At the PBEsol level, Ga3N4Sc in Pm shows a volume of the unit cell of 96.50 Å³ and a number of atoms in the cell of 8.

According to r2SCAN, LaNi4Y in P4/nmm has a cell volume V (Z = 2) of 210.2 Å³.